According to r2SCAN+U, InFeZnO4 (#12) has a total magnetic moment of 0.00 μB/formula unit. At the r2SCAN meta-GGA level, W4VSiB2 (#140) shows a total magnetic moment of 0.00 μB/formula unit. At the r2SCAN+U level, Fr2Cu3SnF12 (R-3m) shows a total magnetic moment of 1.00 μB/formula unit. At the r2SCAN meta-GGA level, Zn24Se6S17 (Pm) shows a total magnetic moment of 0.00 μB/formula unit. According to HSE06 hybrid DFT, Ba3Cr2S6 (I4/mmm) (remark: another spin order may be lower) has a total magnetic moment of 6.00 μB/formula unit. According to r2SCAN meta-GGA, BiSnNi3S2 (#166) has a total magnetic moment of 0.00 μB/formula unit. At the r2SCAN meta-GGA level, WTi2Hf (#216) shows a total magnetic moment of 1.54 μB/formula unit. At the HSE06 hybrid DFT level, Sn3Gd (#221) (remark: not the ground state) shows a total magnetic moment of 7.11 μB/formula unit. According to r2SCAN+rVV10, AlCuGeSe4 (#82) has a total magnetic moment of 0.00 μB/formula unit. According to GGA-PBEsol, GaNiPtCo (#129) (remark: another spin order may be lower) has a total magnetic moment of 1.74 μB/formula unit. According to r2SCAN0, CeB4 (#127) has a total magnetic moment of 0.99 μB/formula unit. According to r2SCAN meta-GGA, CrTaN2 (#44) (remark: another spin order may be lower) has a total magnetic moment of 1.00 μB/formula unit.